{"compound": "Au2Cl3", "space_group": "#167", "method": "LDA", "unit cell volume (hexagonal axes, Z = 6) [Å³]": 642.0}
{"compound": "ScYAl2O6", "space_group": "#123", "method": "PBEsol", "unit-cell volume (10 atoms) [Å³]": 97.42}
{"compound": "Mg2Pd5Al", "space_group": "#55", "method": "r2SCAN", "conventional cell volume (Z = 2) [Å³]": 238.2, "volume per atom [Å³]": 14.89}
{"compound": "BaSr2In", "space_group": "I4/mmm", "method": "HISS", "unit-cell volume [Å³]": 768.8, "number of formula units Z": 4}
{"compound": "Pb4P5N3", "space_group": "#146", "method": "r2SCAN", "cell volume (hexagonal axes) [Å³]": 781.8, "number of formula units Z": 3, "volume per atom [Å³]": 21.72}
{"compound": "BaAl2O(BO3)2", "space_group": "R32", "method": "r2SCAN+rVV10", "volume of the unit cell (hexagonal axes) [Å³]": 531.4, "number of formula units Z": 3, "volume per atom [Å³]": 14.76}
{"compound": "L12-ordered Fe3Pt", "method": "EAM (force field)", "unit cell volume [Å³]": 47.73, "number of atoms in the cell": 4}
{"compound": "In2AlP3", "space_group": "#119", "method": "GFN1-xTB (tight binding)", "volume of the conventional unit cell [Å³]": 294.7, "number of atoms in the cell": 12}
{"compound": "LiRhTe2", "space_group": "P-3m1", "method": "PBEsol", "cell volume (4 atoms) [Å³]": 83.08, "volume per atom [Å³]": 20.77}
{"compound": "Sn3SiO8", "space_group": "P2/m", "method": "MACE-MPA-0 (machine-learned potential)", "cell volume V [Å³]": 136.6, "number of atoms in the cell": 12}
{"compound": "MgZrOs2", "space_group": "#225", "method": "r2SCAN+rVV10", "unit cell volume [Å³]": 257.6, "number of atoms in the cell": 16}
{"compound": "anhydrous magnesium perchlorate", "space_group": "#14", "method": "r2SCAN+rVV10", "unit cell volume (Z = 2) [Å³]": 285.8}